According to r2SCAN+rVV10, C10H10BrClN2OS (#2) has a B/G of 2.87, a speed of sound (longitudinal) of 3.26 km/s, a transverse acoustic velocity of 1.59 km/s, a mean sound speed of 1.78 km/s, a Debye temperature T_D of 238 K and a minimum phonon thermal conductivity of 0.72 W m-1 K-1.